Simulation summary

According to DFT (PBEsol), the In-Sn-Bi compound InSnBi (R3m, #160) has a logarithmic average phonon frequency ω_log of 5.3 meV, a defect-free London length λL of 36 nm, a superconducting coherence length in the clean limit of 111 nm, a spread of SC gap Δ(k) over the FS of 43 % and a twice the first moment of the Eliashberg function α²F(ω) of 67 meV².